First-principles data

A15 V3Ge (110) surface in Pm-3n, No. 223, top layer V, then V and V
functional: r2SCAN meta-GGA
E_vac − E_F: 3.73 eV

Zr2Te3 (0001) surface in R-3, No. 148, top layer Zr, then 3 Te
functional: r2SCAN+rVV10
E_vac − E_F: 2.72 eV

LaRhGe3 (101) surface in I4mm, No. 107, top layer La, then Ge
functional: r2SCAN meta-GGA
E_vac − E_F: 2.25 eV

NaCaNi2Ti8N12 (711) surface in C2/m, No. 12
functional: r2SCAN meta-GGA
E_vac − E_F: 3.23 eV

Nb2RhC (10-14) surface in R-3m, No. 166
functional: DFT (PBEsol)
E_vac − E_F: 4.20 eV

TaWO4 (100) surface in Pmn21, No. 31, 8.3 Å thick layer
functional: DFT (PBEsol)
remark: doubtful: this method may have relaxed the cell to another structure than the given one
E_vac − E_F: 3.53 eV

Ti6CoCu (100) surface in I4/mmm, No. 139, 6.3 Å thick layer
functional: r2SCAN meta-GGA
E_vac − E_F: 3.99 eV

Th2NiB10 in Pbam, (100) surface, ending in B over B and ThB2
functional: r2SCAN meta-GGA
E_vac − E_F: 3.95 eV

Zr5Sn3P (10-10) surface in P63/mcm, No. 193, top layer Sn, then Zr
functional: r2SCAN meta-GGA
E_vac − E_F: 4.32 eV

Ni2Si (010) surface in Pmmn, No. 59, 7.5 Å thick layer
functional: MGGAC
E_vac − E_F: 5.11 eV
observed: Ni2Si (Pnma): work function 4.94 eV

ScZr2N4 in I-42d, (110) surface
functional: r2SCAN meta-GGA
E_vac − E_F: 4.64 eV

HoIr2Si2 in P4/nmm, (001) surface, ending in Ho over Ir
functional: r2SCAN meta-GGA
E_vac − E_F: 2.54 eV